Computed values

We ran MACE-MPA-0 (machine-learned potential) on GaAlAsSb [R3m] and found that its cell volume V (hexagonal axes) is 321.6 Å³ and its number of formula units Z is 3.

We ran r2SCAN meta-GGA on MgYb$_2$Si$_2$ [#127] and found that its cell volume V is 217.2 Å³, its number of formula units Z is 2 and its volume per atom is 21.72 Å³.

We ran r²SCAN+U+rVV10 on Ni$_2$CuBiO$_6$ [#146] and found that its cell volume V (hexagonal axes) is 319.2 Å³, its number of atoms in the cell is 30 and its volume per atom is 10.64 Å³.

When Ir$_7$Ti [#225] is calculated with PET-OMat-S (machine-learned potential), the cell volume V (32 atoms) is 465.2 Å³.

When NiCo [#123] is calculated with DFT (PBEsol), the cell volume V (6 atoms) is 62.16 Å³.

When TiLuN$_2$ [#123] is calculated with MACE-MPA-0 (machine-learned potential), the cell volume V is 45.81 Å³, the number of atoms in the cell is 4 and the volume per atom is 11.45 Å³.

We ran MACE-MPA-0 (machine-learned potential) on Pd$_2$BaS$_4$ [#11] and found that its cell volume V is 326.4 Å³ and its number of atoms in the cell is 14.

We ran rev-vdW-DF2 on SnPbPF [#38] and found that its cell volume V is 185.9 Å³ and its number of atoms in the cell is 8.

When Ti$_3$CN$_2$ [#12] is calculated with r2SCAN meta-GGA, the cell volume V (24 atoms) is 232.3 Å³ and the volume per atom is 9.680 Å³.

We ran r2SCAN meta-GGA on Zn$_3$BeTe$_3$S [#8] and found that its cell volume V (16 atoms) is 392.3 Å³.

We ran HSE06 hybrid DFT on RhNiY [#187] and found that its cell volume V (3 atoms) is 53.98 Å³.

We ran PET-MAD-S 1.6 (machine-learned potential) on ZnCdSe2 [Cm] and found that its cell volume V is 410.7 Å³ and its number of atoms in the cell is 16.